Ru₅Ir (P-62m), 99Ru Mössbauer spectrum; DFT-r2SCAN; average isomer shift relative to Ru metal -0.02 mm/s
Sr4Ru3O12 (Pmn21), 99Ru Mössbauer spectrum; DFT-r2SCAN; average isomer shift relative to Ru metal 0.14 mm/s
Y5Ru4Sn (P4/mmm), 99Ru Mössbauer spectrum; DFT-r2SCAN; average isomer shift relative to Ru metal -0.18 mm/s